First-principles data

orthorhombic YRhO3 [Pnma]; r2SCAN; E_form -2.44 eV/atom
aluminum lanthanum oxide glass (La/(Al+La) = 0.28); r2SCAN+rVV10 (remark: a learned potential made the glass); average Z*(Al) 2.72 e; average Z*(La) 3.96 e; average Z*(O) -2.04 e
K3HSe2O8 [C2/c]; r2SCAN (remark: has imaginary modes); frequency of the most unstable phonon mode -612 cm⁻¹; phonon cutoff frequency 1616 cm⁻¹; highest long-wavelength LO phonon frequency ωLO 1616 cm⁻¹
monoclinic MgZnAs2 [C2/m]; r2SCAN+rVV10; shear modulus of elasticity 30 GPa; Young modulus 78 GPa
triclinic GdVO3 [P-1]; r2SCAN+U; bulk modulus B 161 GPa
cubic HfZrRh4 [F-43m]; RPA@r2SCAN; E_form -0.58 eV/atom
film of chalcopyrite MgGeP2 (001) on PbFCl-type LaSF (001); r2SCAN+rVV10; shortest interatomic distance across the interface 2.14 Å
C8H14F2O5 [P-1]; r2SCAN+rVV10; average volume per atom 8.3 Å³/atom